First-principles data

r2SCAN meta-GGA gives the (001) surface of FeB (space group I41/amd) (ending in Fe over B) a direction-averaged surface stress (tensile positive) of 2.4 N/m. r2SCAN meta-GGA gives the (11-22) surface plane of BaPtTeO₆ (space group No. 149) (O termination above 2 O) a direction-averaged surface stress (tensile positive) of 0.1 N/m. r2SCAN meta-GGA gives the (111) surface plane of intermetallic MnCo (space group No. 221) (half a plane of Co termination above Mn) a direction-averaged surface stress (tensile positive) of -0.3 N/m. r2SCAN meta-GGA gives the (100) surface plane of Y₂SiSe (space group No. 141) (Y₂SiSe termination above Y₂SiSe) a direction-averaged surface stress (tensile positive) of 1.3 N/m.